Computed values

Zr3IrRh2Zn3 (P31m), neutral interstitial N atom, 27-atom supercell, referenced to the pure elements; PBEsol; defect formation energy -1.28 eV
TiTa3Mo4 (P4/mmm), neutral Ta vacancy (site 2 of 3), 32-atom supercell, referenced to the pure elements; r2SCAN; defect formation energy 4.45 eV
ZrV3C4 (R-3m), neutral V vacancy (site 1 of 2), 32-atom cell, from the pure elements; PBEsol; defect formation energy 6.22 eV
alpha-niobium dioxide (I41/a), neutral Nb vacancy (site 2 of 2), Nb-rich limit, 48-atom supercell; MS2 (remark: doubtful: it includes the strain energy of another functional's geometry); defect formation energy 3.31 eV
PrCr2B6 (Immm), neutral Pr vacancy, Pr-rich; r2SCAN; defect formation energy 3.59 eV
Cu2Nb8O21 (C2/m), neutral Cu vacancy, Cu-rich conditions; r2SCAN; defect formation energy -0.74 eV
Au5Ag2Cu (C2/m), neutral Cu vacancy, 32-atom supercell, referenced to the pure elements; r2SCAN; defect formation energy 0.34 eV
Au2GeS3 (Cmc21), neutral S vacancy, 8b site (0.16, 0.22, 0.26), under S-rich conditions; r²SCAN+rVV10; defect formation energy 1.32 eV